DFT results

monoclinic MnSnF4 (C2, No. 5) / HSE06 / computed smallest direct band-gap energy Eg,dir 4.61 eV / computed band gap including spin-orbit coupling 4.53 eV
monoclinic LiAg2UCl8 (P2/m, No. 10) / HSE06 / computed smallest direct band-gap energy Eg,dir 1.81 eV
monoclinic Li2NpHfO6 (P21/c, No. 14) / HSE06 / computed smallest direct band-gap energy Eg,dir 3.95 eV
monoclinic Rb5InBr6 (C2/m, No. 12) / HSE06 / computed smallest direct band-gap energy Eg,dir 4.39 eV / computed band gap including spin-orbit coupling 4.35 eV
Ag3Cl4F (Cc) / HSE06 / computed smallest direct band-gap energy Eg,dir 0.98 eV
rhombohedral Fr2LiPd3F12 (R-3m, No. 166) / r2SCAN / computed smallest direct band-gap energy Eg,dir 0.80 eV / computed band gap including spin-orbit coupling 0.52 eV
triclinic tetrasodium orthosilicate (P-1, No. 2) / HSE06 / computed smallest direct band-gap energy Eg,dir 5.13 eV / computed band gap including spin-orbit coupling 5.04 eV
hexagonal BeWN2 (P63mc, No. 186) / r2SCAN / computed smallest direct band-gap energy Eg,dir 1.47 eV
rhombohedral Rb2Pa(BO3)2 (R-3m, No. 166) / HSE06 / computed smallest direct band-gap energy Eg,dir 2.90 eV
orthorhombic Bi2MoO6 (Pbca, No. 61) / HSE06 / computed smallest direct band-gap energy Eg,dir 1.18 eV / computed band gap including spin-orbit coupling 1.04 eV / computed minimum vertical band gap in the presence of SOC 1.22 eV; vs measured: Bi2MoO6 (γ, Pca21): optical gap = 2.84 eV (powder, direct-gap Kubelka-Munk plot, 16 nm crystallites, diffuse reflectance)
triclinic C13H18N2O6 (P-1, No. 2) / HSE06 / computed smallest direct band-gap energy Eg,dir 4.05 eV / computed band gap including spin-orbit coupling 4.05 eV
triclinic Sr3Ru2O9 (P-1, No. 2) / HSE06 / computed smallest direct band-gap energy Eg,dir 1.80 eV / computed band gap including spin-orbit coupling 1.76 eV